r2SCAN+rVV10 run on non-crystalline Sn–Hf–In–O (22.6 at.% Sn, 6.2 at.% Hf, 5.5 at.% In and 65.8 at.% O) (remark: a learned potential made the glass) finished: Cahill-Watson-Pohl minimum thermal conductivity at T = 300 K = 0.94 W m⁻¹ K⁻¹, Cahill–Pohl κ_min(T → ∞) = 1.1 W m⁻¹ K⁻¹, longitudinal sound velocity = 5.08 km/s, shear-wave velocity VS = 2.60 km/s
GW (G₀W₀@r2SCAN) run on Sr3GeO in Imma finished: calculated VBM–CBM gap = 0.8 eV
r2SCAN+U run on RaCoF6 in P-1 finished: energy above hull (E_hull) = 0.0 meV atom⁻¹, mass per unit volume = 5.88 g/cc, formation energy E_f calculated with spin–orbit coupling (SOC) = -2.774 eV/atom
r2SCAN+U and HSE06 run on BaFe(BO3)2 in P-1 finished: highest polar longitudinal optical phonon frequency = 1375 cm⁻¹
r2SCAN meta-GGA run on KPb2CuF8 in P-1 finished: distance between the nearest copper and fluorine atoms = 1.76 Å, distance between the nearest lead and fluorine atoms = 2.29 Å, distance between the nearest potassium and fluorine atoms = 2.63 Å
HSE06 hybrid DFT run on CeSrN2 in R-3m finished: high-frequency dielectric constant = 7.23, refractive index = 2.69, birefringence δ = 0.316, reflectivity below the band gap = 0.210, αel = 11.1 Å³ per formula unit
r2SCAN meta-GGA run on Rh5VMg4 in P4/mmm finished: hyperbolic bandwidth = 0.00 eV, average interband dielectric loss factor ε″ over the 800–2500 nm band = 42
r2SCAN+U run on MnTe6O13 in R-3, T/K = 300 finished: κL = 1.4 W m⁻¹ K⁻¹, lattice thermal conductivity without isotope scattering = 1.4 W m⁻¹ K⁻¹, phonon thermal conductivity for a grain size of 100 nm = 1.2 W m⁻¹ K⁻¹, phonon thermal diffusivity = 0.64 mm²/s, constant-volume heat capacity = 2.23 MJ/(m³ K), heat-capacity-weighted phonon–phonon linewidth in per cent of frequency = 3.9
r2SCAN meta-GGA run on Ba4AgGa3 in Pmm2 finished: saturation magnetic polarisation Js = 0.024 T, degree of spin polarisation at the Fermi energy = 2 %
r2SCAN meta-GGA run on AlAgAu2(001) surface in P4/mmm, terminated by a half layer of Ag, with Au beneath finished: specific surface energy = 1.2 J/m2
r2SCAN+rVV10 run on ordered BaTe0.5S0.5 in R-3m, T/K = 300 finished: cutoff frequency for 50% of the phonon heat transport in 100 nm grains = 53 cm⁻¹, cutoff frequency for 90% of the phonon heat transport in 100 nm grains = 92 cm⁻¹
r2SCAN meta-GGA run on Na2GeO3 in Cmc21 (remark: without LO-TO splitting) finished: highest phonon wavenumber at q = 0 (without LO–TO splitting) = 803 cm⁻¹
r2SCAN with HSE06 band edges run on ZnCd2MgO4 in Imma, Vac_{Mg} finished: ε(−1/−2) − Ev = 0.35 eV, Ec − ε(−1/−2) = 1.58 eV
revTPSS run on Sr3ZnO4 in Cmmm (remark: doubtful: it includes the strain energy of another functional's geometry) finished: heat of formation = -2.3 eV/atom
HSE06 hybrid DFT run on non-crystalline Al2HfO5, Ba_{Al}, arithmetic mean over sites (remark: this method failed its lab check; a learned potential made the glass) finished: ε(0/−1) − Ev = 1.25 eV, Ec − ε(0/−1) = 4.48 eV
r2SCAN shifted to the HSE06 gap+SOC run on AgFrF6 in R-3m finished: refractive index perpendicular to the c axis at 589 nm = 1.98, refractive index for 589 nm light polarised parallel to the c-axis = 1.86
r2SCAN+SOC run on ordered TiTa2.5Nb0.5 in I4/mmm finished: near-Fermi-level density of states (DOS, window half-width ≈ 0.4 eV) = 1.437 states/eV per atom
r2SCAN meta-GGA run on AlZnAg3Mg in Cmcm finished: N(EF) = 0.26 per eV per atom
r2SCAN meta-GGA run on Zn2AuAg(110) surface in Fm-3m finished: r²SCAN adsorption energy E_ads of molecularly adsorbed H2O = -0.32 eV
r2SCAN meta-GGA run on ZnTaNbO6 in P21212, at 600 K finished: κL = 2.3 W m⁻¹ K⁻¹, lattice thermal conductivity without isotope scattering = 2.3 W m⁻¹ K⁻¹, phonon thermal conductivity for a grain size of 100 nm = 2.1 W m⁻¹ K⁻¹, phonon thermal diffusivity = 0.68 mm²/s, constant-volume heat capacity = 3.35 MJ/(m³ K), heat-capacity-weighted phonon–phonon linewidth in per cent of frequency = 5.0
r2SCAN meta-GGA run on Al2Ca3O6 in I4/mmm finished: electron-phonon contribution to the band gap temperature coefficient at 300 K (fixed lattice) = -0.49 meV/K, fixed-lattice el-ph contribution to ΔEg(ZPR) = -539 meV, constant-volume vibrational band-gap renormalisation at 300 K = -601 meV
r2SCAN meta-GGA run on MnReC in P63mc finished: maximum local moment m_max = 1.25 μB, saturation magnetic polarisation Js = 0.00 T, spin polarization ratio at the Fermi energy (absolute value) = 0.00 %, magnetic energy difference ΔE = E_other − EFM (lowest-energy other order) = -21 meV per magnetic atom
r2SCAN meta-GGA run on ZrNb3Fe8 in R3m finished: site-resolved magnetic moment (Zr) = -0.55 μB
r2SCAN meta-GGA run on SnZn4S3Se2 in Imm2 finished: hole conductivity effective mass (directional harmonic mean) = 1.068 m0